Simulation summary

According to PET-MAD-S 1.6 (machine-learned potential), K2FCl [#123] has a cell volume (Z = 1) of 104.3 Å³.